Calculated properties

a-Si18Ga12Te70 by r2SCAN+D3 (remark: a learned potential made the glass) => calculated gap without tail states 1.160 eV
a-Ge15Si14Sb9Se37.8S24.2 by DFT-HSE06 (remark: a learned potential made the glass) => calculated gap without tail states 2.601 eV
a-Ge23Te42.4Se34.6 by DFT-HSE06 (remark: a learned potential made the glass) => calculated gap without tail states 1.672 eV
a-Sb24Ge21Si8Se47 by DFT-HSE06 (remark: a learned potential made the glass) => calculated gap without tail states 1.695 eV